Computed values

formula	space group	system	theory	result	experiment
PtMgCa	#62	-	r2SCAN, harmonic	ratio of the frequencies just above and just below the lowest phonon gap in r2SCAN (1 for a gapless spectrum) 1.35; zero-point energy (r2SCAN) 29.3 meV atom⁻¹; lattice vibrational entropy (r2SCAN, T = 298 K) 107.7 J/(mol K)	-
Sr3CaO4	Pm-3m	-	r2SCAN, harmonic	ratio of the frequencies just above and just below the lowest phonon gap in r2SCAN (1 for a gapless spectrum) 1; zero-point energy (r2SCAN) 43.0 meV atom⁻¹; lattice vibrational entropy (r2SCAN, T = 298 K) 213.6 J/(mol K)	-
matlockite-type GdOCl	-	-	harmonic phonons (r2SCAN+rVV10, with PBEsol's Born charges)	ratio of the frequencies just above and just below the lowest phonon gap in r2SCAN (1 for a gapless spectrum) 1.4; zero-point energy (r2SCAN) 45.7 meV atom⁻¹; lattice vibrational entropy (r2SCAN, T = 298 K) 82.5 J/(mol K); harmonic vibrational heat capacity at 298 K calculated with r2SCAN 64.8 J/(mol K)	-
Os8Hf7Sc	#221	-	r2SCAN, harmonic	ratio of the frequencies just above and just below the lowest phonon gap in r2SCAN (1 for a gapless spectrum) 1.3; zero-point energy (r2SCAN) 28.4 meV atom⁻¹; lattice vibrational entropy (r2SCAN, T = 298 K) 549 J/(mol K)	-
NbPO5	#20	-	r2SCAN, harmonic	ratio of the frequencies just above and just below the lowest phonon gap in r2SCAN (1 for a gapless spectrum) 1.06; zero-point energy (r2SCAN) 92.1 meV atom⁻¹; lattice vibrational entropy (r2SCAN, T = 298 K) 93.8 J/(mol K)	-
MoN2	#187	-	r2SCAN, harmonic	ratio of the frequencies just above and just below the lowest phonon gap in r2SCAN (1 for a gapless spectrum) 1.28; zero-point energy (r2SCAN) 100.9 meV atom⁻¹; lattice vibrational entropy (r2SCAN, T = 298 K) 30.9 J/(mol K)	-
MgPb15Te16	#229	-	r2SCAN, harmonic	ratio of the frequencies just above and just below the lowest phonon gap in r2SCAN (1 for a gapless spectrum) 1.13; zero-point energy (r2SCAN) 12.3 meV atom⁻¹; lattice vibrational entropy (r2SCAN, T = 298 K) 1795 J/(mol K)	-
pyrochlore Zr2La2O7	-	element: La	r2SCAN, harmonic	ratio of the frequencies just above and just below the lowest phonon gap in r2SCAN (1 for a gapless spectrum) 1.17; zero-point energy (r2SCAN) 57.6 meV atom⁻¹; lattice vibrational entropy (r2SCAN, T = 298 K) 246 J/(mol K); centroid of the La-projected phonon DOS calculated with r2SCAN 126 cm-1; lanthanum mean force constant ⟨F⟩ calculated with r2SCAN 182 N/m; square root of the one-axis MSD of lanthanum atoms at 0 K calculated with the r²SCAN functional 0.0353 Å	-
KZnAs	P4/nmm	-	r2SCAN+rVV10, harmonic	ratio of the frequencies just above and just below the lowest phonon gap in r2SCAN (1 for a gapless spectrum) 1; zero-point energy (r2SCAN) 24.4 meV atom⁻¹; lattice vibrational entropy (r2SCAN, T = 298 K) 115.2 J/(mol K)	-
CaPtGe2Te6	R-3m	-	r2SCAN+rVV10, harmonic	ratio of the frequencies just above and just below the lowest phonon gap in r2SCAN (1 for a gapless spectrum) 1; zero-point energy (r2SCAN) 20.4 meV atom⁻¹; lattice vibrational entropy (r2SCAN, T = 298 K) 434 J/(mol K)	-
Zn2SrAs2	#164	-	r2SCAN, harmonic	ratio of the frequencies just above and just below the lowest phonon gap in r2SCAN (1 for a gapless spectrum) 1; zero-point energy (r2SCAN) 25.6 meV atom⁻¹; lattice vibrational entropy (r2SCAN, T = 298 K) 187.5 J/(mol K)	-
tetragonal GeO2	-	-	r2SCAN+rVV10, harmonic	ratio of the frequencies just above and just below the lowest phonon gap in r2SCAN (1 for a gapless spectrum) 1.05; zero-point energy (r2SCAN) 85.3 meV atom⁻¹; lattice vibrational entropy (r2SCAN, T = 298 K) 39.9 J/(mol K)	standard entropy = 9.5 cal/(mol K) (tetragonal, 298 K)
YSi	#62	-	r2SCAN, harmonic	ratio of the frequencies just above and just below the lowest phonon gap in r2SCAN (1 for a gapless spectrum) 1.24; zero-point energy (r2SCAN) 38.8 meV atom⁻¹; lattice vibrational entropy (r2SCAN, T = 298 K) 55.6 J/(mol K)	-
MgCu2Ge	Cmcm	-	r2SCAN, harmonic	ratio of the frequencies just above and just below the lowest phonon gap in r2SCAN (1 for a gapless spectrum) 1; zero-point energy (r2SCAN) 30.3 meV atom⁻¹; lattice vibrational entropy (r2SCAN, T = 298 K) 136.4 J/(mol K)	-
TiNi2O4	#227	-	harmonic phonons (r2SCAN, with PBEsol+U's Born charges)	ratio of the frequencies just above and just below the lowest phonon gap in r2SCAN (1 for a gapless spectrum) 1.26; zero-point energy (r2SCAN) 67.8 meV atom⁻¹; lattice vibrational entropy (r2SCAN, T = 298 K) 121.8 J/(mol K); harmonic vibrational heat capacity at 298 K calculated with r2SCAN 133.7 J/(mol K)	-
Al7InMn3SrTe16	#1	-	harmonic phonons (r2SCAN, with PBEsol+U's Born charges)	ratio of the frequencies just above and just below the lowest phonon gap in r2SCAN (1 for a gapless spectrum) 1.06; zero-point energy (r2SCAN) 27.4 meV atom⁻¹; lattice vibrational entropy (r2SCAN, T = 298 K) 1137 J/(mol K); harmonic vibrational heat capacity at 298 K calculated with r2SCAN 658 J/(mol K)	-